Simulation summary

| crystal | symmetry | method | result |
|---|---|---|---|
| CsAg3Hg2SnAs4Te2Se10 | P1 | r2SCAN+rVV10 | unit-cell volume (23 atoms) 670.0 Å³ |
| Cd₂SSe | P4̄m2 | rev-vdW-DF2 | unit-cell volume 110.8 Å³; number of formula units Z 1 |